Calculated properties

- Sb2S2Te, nanosheet, bilayer, parallel stacking, S over Sb: r²SCAN+D3(BJ) binding energy per unit area between the two layers 0.294 J/m^2